We ran r2SCAN on the (001) surface of Pt5SnP (space group P4/mmm) (ending in half a plane of P over 2 Pt) and found that its work function is 5.67 eV.